Calculated properties

compound; space group; method; result
ordered Cs0.4Na0.2Li0.4I; #12; r2SCAN+rVV10; "minimum Li–I interatomic distance 2.73 Å; minimum Na–I interatomic distance 3.23 Å; minimum Cs–I interatomic distance 3.80 Å"
Ta6WFe; #139; DFT-r2SCAN; "minimum Ta–Fe interatomic distance 2.75 Å; minimum Ta–W interatomic distance 2.75 Å; distance between nearest tantalum atoms 2.84 Å"
BaAg2OsCl8; P-1; r2SCAN+rVV10; "minimum Os–Cl interatomic distance 2.31 Å; minimum Ag–Cl interatomic distance 2.64 Å; minimum Ba–Cl interatomic distance 3.11 Å"
KNaPa2S5; I4/mcm; DFT-r2SCAN; "minimum Na–S interatomic distance 2.61 Å; minimum Pa–S interatomic distance 2.69 Å; minimum K–S interatomic distance 3.56 Å"
KFeHBP2O9; #2; r2SCAN+U; "minimum H–O interatomic distance 0.97 Å; minimum B–O interatomic distance 1.46 Å; minimum P–O interatomic distance 1.51 Å; minimum Fe–O interatomic distance 1.97 Å; minimum K–O interatomic distance 2.78 Å"
ScCoPt2; #123; DFT-r2SCAN; "minimum Co–Pt interatomic distance 2.75 Å; minimum Sc–Pt interatomic distance 2.75 Å"
C7H8OS2; #29; r2SCAN+rVV10; "minimum C–H interatomic distance 1.08 Å; minimum O–S interatomic distance 1.49 Å; minimum C–S interatomic distance 1.85 Å"
LaScNiP2; #186; DFT-r2SCAN; "minimum Ni–P interatomic distance 2.38 Å; minimum Sc–Ni interatomic distance 2.63 Å; minimum La–P interatomic distance 2.99 Å"
C20H13IO2S; #2; r2SCAN+rVV10; "minimum C–H interatomic distance 1.08 Å; minimum C–O interatomic distance 1.36 Å; distance between nearest carbon atoms 1.37 Å; minimum O–S interatomic distance 1.50 Å; minimum C–I interatomic distance 2.10 Å"
RbSr2AtO6; #148; DFT-r2SCAN; "minimum At–O interatomic distance 2.00 Å; minimum Sr–O interatomic distance 2.47 Å; minimum Rb–O interatomic distance 2.79 Å"
Ba2LaZnSe5; #36; r2SCAN+rVV10; "minimum Zn–Se interatomic distance 2.45 Å; minimum La–Se interatomic distance 2.87 Å; minimum Ba–Se interatomic distance 3.25 Å"
Cs5H3Br2; #12; r2SCAN+rVV10; "minimum Cs–H interatomic distance 2.99 Å; minimum Cs–Br interatomic distance 3.63 Å"